Computed values

Q: What does HISS give for Ti$_3$HfBe$_8$ in Fmmm, #69?
A: The average DOS within approximately ±0.4 eV of the Fermi level is 0.410 states/eV per atom.

Q: What does r2SCAN+SOC give for a neutral Ti vacancy in Bi$_2$RhTi$_4$ in C2/c, #15 (28-atom simulation cell) (remark: doubtful: the average over energy may be far from the value at the Fermi level itself, and can even change the other way)?
A: The average DOS within approximately ±0.4 eV of the Fermi level is 0.957 states/eV per atom.

Q: What does PBEsol+SOC give for PtCr$_2$WC in P4/mmm, #123?
A: The average DOS within approximately ±0.4 eV of the Fermi level is 0.920 states/eV per atom, the largest atomic spin magnetic moment is 1.235 μB and the largest orbital moment magnitude on any atom is 0.007 μB.

Q: What does r2SCAN give for Na substituting for Ca in CaScNi2Al4 in Amm2 (1 in 4)?
A: The average DOS within approximately ±0.4 eV of the Fermi level is 0.454 states/eV per atom.

Q: What does WC give for AlGa$_3$Sb$_3$N in Pmm2, #25?
A: The average DOS within approximately ±0.4 eV of the Fermi level is 0.163 states/eV per atom.

Q: What does LDA give for Ga substituting for Si in PdCoSi in P4/nmm, #129 (1-in-8 replacement)?
A: The average DOS within approximately ±0.4 eV of the Fermi level is 0.897 states/eV per atom and the largest atomic spin magnetic moment is 0.687 μB.

Task: estimate the vdW-DF2 result for Pd$_4$AlHfCd$_2$ in P4/nmm, #129 (2/2 SL).
Answer: average DOS within approximately ±0.4 eV of the Fermi level 0.475 states/eV per atom

Task: estimate the r2SCAN+rVV10 result for Pd2Ni2AgIn5 in P3m1.
Answer: average DOS within approximately ±0.4 eV of the Fermi level 0.403 states/eV per atom